DFT results

r²SCAN with spin–orbit coupling gives electrons in the conduction band of rhenium dioxide trifluoride in P2<sub>1</sub>/c, no. 14 (remark: The electrons are so heavy that they may hop rather than move in bands, which the calculation assumes) a Seebeck coefficient (1e+18 cm⁻³ doping, 300 K) of -803 μV/K, a Seebeck coefficient (1e+19 cm⁻³ doping, 300 K) of -605 μV/K, a Seebeck coefficient (1e+20 cm⁻³ doping, 300 K) of -406 μV/K and a Seebeck coefficient (1e+21 cm⁻³ doping, 300 K) of -207 μV/K.
PBEsol predicts that Ga<sub>2</sub>GeSe in I-42d, no. 122 (in the Ga<sub>2</sub>GeS lattice) has a calculated minimum direct energy gap of 0.764 eV.
AMSET without the carriers' screening of phonons (r²SCAN's bands fitted to HSE06's, with spin-orbit coupling) predicts that ordered GaAs<sub>0.75</sub>P<sub>0.25</sub> in P-43m, no. 215 has an n-type Seebeck coefficient S (10¹⁹ cm⁻³, 900 K, AMSET) of -314 μV/K and a polar optical phonon scattering rate of electrons in the pure crystal at 900 K of 28.7 per ps.
r2SCAN predicts that C15 LaRu2 in Fd-3m has an average volume of lanthanum atoms by Bader partitioning of 19.4 Å^3 and an average volume of ruthenium atoms by Bader partitioning of 18.7 Å^3.
r2SCAN predicts that Ti<sub>2</sub>Pd<sub>3</sub>Au<sub>6</sub> in C2/m, no. 12 has a density of states at the Fermi level with spin-orbit coupling of 0.43 per eV per atom.
PBEsol gives a (0001)-oriented surface of Tl<sub>2</sub>TiF<sub>6</sub> in P-3m1, no. 164 an E<sub>vac</sub> − E<sub>VBM</sub> of 7.39 eV.
r²SCAN+rVV10 gives C<sub>4</sub>H<sub>11</sub>NO<sub>6</sub>P<sub>2</sub> in P-1, no. 2 a m<sub>n</sub>* at 25° to the bc-plane normal of 0.70 mₑ, an electron effective mass at 20° from [111] of 0.99 mₑ and an electron effective mass at 12° from [1−11] of 1.2 mₑ.
optB88-vdW predicts that ordered PbSe<sub>0.5</sub>Te<sub>0.5</sub> in I4<sub>1</sub>/amd, no. 141 has an average volume per atom of 32.5 Å3/atom.
r2SCAN predicts that PrMn<sub>2</sub>Si<sub>2</sub> in I4/mmm, no. 139 has a net magnetic moment excluding 4f moments of 0.00 μB per formula unit.
r²SCAN+rVV10 gives rock-salt LiF(100) on rhombohedral IrF<sub>3</sub>(10-14) a work per unit area to separate the interface into two free surfaces of 1.31 J/m², a shortest interatomic distance across the interface of 1.79 Å and a potential step due to the interface dipole of -2.47 eV.
HSE06 predicts that N on O's site next to interstitial Cu in monoclinic HfO2 in P21/c (remark: the host may rearrange around N_O–Cu_i(-2)) has a (−2/0) defect level above the top of the valence band of 5.21 eV and a (−2/0) defect level below the bottom of the conduction band of 0.47 eV.
r²SCAN+rVV10 with HSE06 band edges gives tetragonal BaWO<sub>4</sub>(101)/hexagonal Si<sub>3</sub>N<sub>4</sub>(11-20) a valence band offset (film relative to the substrate) of -2.90 eV and a conduction band offset (film relative to the substrate) of -2.48 eV.